* TiIrCoAl (No. 216), at 16 GPa: r²SCAN near-Fermi-level density of states (DOS, window half-width ≈ 0.2 eV) 0.259 states/eV per atom, mean carrier speed at the Fermi energy 4.629 10⁵ m/s, spin polarization near E_F 99.99 %, maximum site-projected spin moment 1.194 Bohr magnetons
* CaTi2Ir2 (No. 139), at 7.5 GPa: WC near-Fermi-level density of states (DOS, window half-width ≈ 0.2 eV) 0.796 states/eV per atom
* Mo4Co3Ir (No. 25), at 2 GPa: DFT-LDA near-Fermi-level density of states (DOS, window half-width ≈ 0.2 eV) 0.939 states/eV per atom
* Fe3PtNi2, film with its surfaces parallel to the (110) planes, about 7 Å thick (on the ordered crystal's own axes), with W for the outermost Fe: r²SCAN near-Fermi-level density of states (DOS, window half-width ≈ 0.2 eV) 0.765 states/eV per atom, spin polarization near E_F -37.07 %, maximum site-projected spin moment 2.851 Bohr magnetons
* Sr2Pt3LiSn4 (No. 115), on the lattice of Sr2Pt3CuSn4: SOGGA (remark: doubtful) near-Fermi-level density of states (DOS, window half-width ≈ 0.2 eV) 0.442 states/eV per atom
* LaY2Co2B2O3 (I4/mmm), -0.5% biaxial strain in the (001) plane: GGA-PBEsol near-Fermi-level density of states (DOS, window half-width ≈ 0.2 eV) 0.361 states/eV per atom, energy difference ΔE with respect to the unstrained lattice 0.766 meV per atom, average of the two in-plane principal stresses (tension taken as positive) -1.886 GPa
* YbNi2Si2(100) surface (No. 139), 7.8 Å film: r2SCAN+SOC (remark: doubtful) near-Fermi-level density of states (DOS, window half-width ≈ 0.2 eV) 2.641 states/eV per atom
* WCr2, film with its surfaces parallel to the (10-10) planes, about 8 Å thick, with Mo for the outermost Cr: GGA-PBEsol near-Fermi-level density of states (DOS, window half-width ≈ 0.2 eV) 1.206 states/eV per atom